{"compound": "C9H8BrNO", "space_group": "P-1", "system": "under 2 GPa pressure", "method": "r²SCAN0", "calculated band gap [eV]": 4.87}
{"compound": "EuSc3B4O12", "space_group": "C2/c", "method": "HSE", "calculated band gap [eV]": 2.52}